Computed values

compound	symmetry	functional	result
monoclinic B9O13Cl	C2, no. 5	r2SCAN+rVV10	volume of the unit cell (Z = 4) 924.6 Å³
monoclinic La5Ni2Au5	C2/m, no. 12	r2SCAN	volume of the unit cell (Z = 2) 592.1 Å³
cubic ZrPtPb	F-43m, no. 216	r2SCAN	volume of the unit cell 270.6 Å³; number of atoms in the cell 12
hexagonal GdIr3	P63/mmc, no. 194	r2SCAN	volume of the unit cell (Z = 6) 424.1 Å³